At the PET-OMat-S+D3(BJ) (machine-learned potential) level, KTlS in #62 shows a unit cell volume (12 atoms) of 350.4 Å³.

According to EAM (force field), PdTa5 in #65 has a unit cell volume (Z = 2) of 215.0 Å³ and a volume per atom of 17.92 Å³.

According to r2SCAN, TaSi3C4 in #156 has a unit cell volume (Z = 2) of 180.9 Å³.

According to r2SCAN, ordered Ba0.5Sr0.5VO3 in #225 has a unit cell volume of 470.8 Å³ and a number of atoms in the cell of 40.

At the PBEsol level, PdCaGe in #14 shows a unit cell volume of 240.0 Å³, a number of formula units Z of 4 and a volume per atom of 20.00 Å³.

At the PBEsol level, Ag3Au4 in #139 shows a unit cell volume (Z = 2) of 235.4 Å³.

According to r²SCAN+rVV10, NiHgRb2Cl6 in #12 has a unit cell volume (Z = 4) of 1008 Å³.

At the r²SCAN+rVV10 level, CuTlSe2 in #122 shows a unit cell volume of 404.0 Å³ and a number of atoms in the cell of 16.

At the r2SCAN level, IrPdAcO6 in #163 shows a unit cell volume of 254.7 Å³ and a number of formula units Z of 2.

According to r2SCAN, Al2OsTc in #123 has a unit cell volume of 220.6 Å³ and a number of atoms in the cell of 16.

According to PBE+D3(BJ), WSeS in Cm has a unit cell volume of 336.8 Å³ and a number of formula units Z of 6.

According to SCAN+rVV10, NiO in #166 has a unit cell volume (hexagonal axes, 6 atoms) of 53.62 Å³ and a volume per atom of 8.937 Å³.

At the r²SCAN+rVV10 level, VMn2S4 in #2 shows a unit cell volume (14 atoms) of 243.2 Å³.

At the SevenNet-l3i5 (machine-learned potential) level, CrPtPdNi in P2/m shows a unit cell volume of 54.35 Å³ and a number of formula units Z of 1.

According to PBEsol, Ni3Ge in #59 has a unit cell volume (Z = 2) of 87.61 Å³.

At the PBEsol level, Rb2AuAs in Cmcm shows a unit cell volume (16 atoms) of 508.9 Å³.

According to PBEsol, InNiTh in #189 has a unit cell volume (9 atoms) of 186.9 Å³.

According to r²SCAN+rVV10, Ta2TiO7 in #194 has a unit cell volume (Z = 2) of 263.2 Å³.

At the PBE+D3(BJ) level, Sn2NbSe3Te3 in P3m1 shows a unit cell volume of 233.4 Å³, a number of formula units Z of 1 and a volume per atom of 25.94 Å³.

At the HSEsol level, Ni2CaP2 in #139 shows a unit cell volume (10 atoms) of 136.1 Å³.

At the SevenNet-l3i5 (machine-learned potential) level, Pt2LaMg2 in #69 shows a unit cell volume of 422.3 Å³ and a number of atoms in the cell of 20.

According to r²SCAN+D3(BJ), C14H10N4O4 in P-1 has a unit cell volume of 323.9 Å³, a number of atoms in the cell of 32 and a volume per atom of 10.12 Å³.

At the PBE level, Zn3Sm in #194 shows a unit cell volume (Z = 2) of 157.2 Å³.

At the r²SCAN+rVV10 level, PbS2C2N2 in #12 shows a unit cell volume of 271.5 Å³, a number of atoms in the cell of 14 and a volume per atom of 19.39 Å³.

At the PBE level, ZnCdO2 in #65 shows a unit cell volume of 244.6 Å³ and a number of formula units Z of 4.

At the r2SCAN level, Na3BO3 in P21/c shows a unit cell volume (Z = 4) of 333.8 Å³.

At the PET-MAD-S 1.6 (machine-learned potential) level, GaAl3B2N6 in P3m1 shows a unit cell volume of 109.5 Å³ and a number of formula units Z of 1.

At the PBEsol level, MoSi5Sn6 in P3m1 shows a unit cell volume (12 atoms) of 328.4 Å³.

At the vdW-DF3-opt1 level, InNb2Ti in #131 shows a unit cell volume of 144.7 Å³ and a number of atoms in the cell of 8.

At the r²SCAN+rVV10 level, NaI in #194 shows a unit cell volume of 159.8 Å³, a number of formula units Z of 2 and a volume per atom of 39.94 Å³.

According to PBEsol, SnZrPb2O6 in #99 has a unit cell volume of 140.8 Å³, a number of atoms in the cell of 10 and a volume per atom of 14.08 Å³.

According to PET-OMat-S+D3(BJ) (machine-learned potential), ZnPbSeTe in #156 has a unit cell volume (8 atoms) of 247.5 Å³.